PBE gives AlPtLi2 (space group No. 216) a magnetic moment per formula unit of 0.00 μB.

r2SCANh gives Na4SiSe4 (space group No. 62) a magnetic moment per formula unit of 0.00 μB.

r2SCAN+U predicts that ThScMnO5 (space group No. 7) (remark: the magnetic order is undecided) has a magnetic moment per formula unit of 4.0 μB.

r2SCAN+D4 gives Sb10Se3 (space group No. 166) a magnetic moment per formula unit of 0.00 μB.

r²SCAN gives Bi2CaO6 (space group No. 162) a magnetic moment per formula unit of 0.00 μB.

r²SCAN gives InMnCrC (space group No. 164) a magnetic moment per formula unit of 0.00 μB.

HSE06 gives kesterite-type InZn2CuS4 a magnetic moment per formula unit of 0.00 μB.

r2SCAN+rVV10 gives Tb4As3Se (space group No. 139) (remark: 4f moments left out) a magnetic moment per formula unit of 0.00 μB.

r²SCAN gives SnZn2GeP4 (space group No. 82) a magnetic moment per formula unit of 0.00 μB.

r²SCAN gives BiMgNa (space group No. 189) a magnetic moment per formula unit of 0.00 μB.

r2SCAN+rVV10 gives AgSrSb (space group No. 194) a magnetic moment per formula unit of 0.00 μB.

r2SCAN+U gives Mn3O6H2 (space group No. 8) a magnetic moment per formula unit of 11.0 μB.

r2SCANh predicts that CdLi2GeO4 (space group No. 121) has a magnetic moment per formula unit of 0.00 μB.

r²SCAN predicts that Al2Au7Mg (space group No. 139) has a magnetic moment per formula unit of 0.00 μB.

r²SCAN gives RuMoSi (space group No. 62) a magnetic moment per formula unit of 0.00 μB.

r2SCAN+rVV10 gives TaTiSe4 (space group No. 10) a magnetic moment per formula unit of 0.00 μB.

r2SCAN+U predicts that Fe2MnO2F4 (space group No. 58) has a magnetic moment per formula unit of 0.00 μB.

r²SCAN predicts that ScEuSb (space group No. 139) has a magnetic moment per formula unit of 8.1 μB.

r2SCAN+D4 predicts that BiYO2Cl2 (space group No. 129) has a magnetic moment per formula unit of 0.00 μB.

r²SCAN predicts that Al3AgMn2 (space group No. 123) (remark: other calculations of this phase find no net moment) has a magnetic moment per formula unit of 5.85 μB.

r²SCAN gives LiFe7N2 (space group I4/mmm) a magnetic moment per formula unit of 19.01 μB.

r²SCAN predicts that IrCo2Pa (space group No. 123) has a magnetic moment per formula unit of 1.5 μB.

r²SCAN gives Sc2FeSi2 (space group No. 127) (remark: other calculations of this phase find no net moment) a magnetic moment per formula unit of 1.70 μB.

r2SCAN+rVV10 gives rhombohedral CsGeCl3 (space group R3m) a magnetic moment per formula unit of 0.00 μB.

r²SCAN gives GaNi9Sc2 (space group No. 123) (remark: another spin order may be lower) a magnetic moment per formula unit of 2.07 μB.

PBE predicts that Li5Sn (space group P6/mmm) has a magnetic moment per formula unit of 0.00 μB.

r²SCAN gives ZnCu2MgO4 (space group No. 5) (remark: doubtful; another spin order may be lower) a magnetic moment per formula unit of 1.29 μB.

r²SCAN predicts that Pt3Ni (space group No. 12) has a magnetic moment per formula unit of 1.82 μB.

r²SCAN predicts that CoMgB4 (space group No. 65) has a magnetic moment per formula unit of 0.00 μB.

SOGGA11 predicts that FeErC2 (space group No. 38) (remark: other calculations of this phase find no net moment) has a magnetic moment per formula unit of 3.40 μB.

HSE06+D3 predicts that LiBeN (space group P63/mmc) has a magnetic moment per formula unit of 0.00 μB.

r²SCAN predicts that V6MnGe (space group Pm-3) has a magnetic moment per formula unit of 0.05 μB.